Simulation summary

AuTlSb in Pna21 | r2SCAN meta-GGA | conventional cell volume (Z = 8) 643.4 Å³
Ga3Al2P5 in I-4m2 | PBEsol+D3(BJ)+SOC | conventional cell volume 395.1 Å³ | number of atoms in the cell 20 | volume per atom 19.76 Å³
PdO2F2 in P-1 | HSE06+D3 | conventional cell volume (10 atoms) 128.3 Å³ | volume per atom 12.83 Å³
Li2Mg3Ni in P-3m1 | r2SCAN meta-GGA | conventional cell volume 101.3 Å³ | number of atoms in the cell 6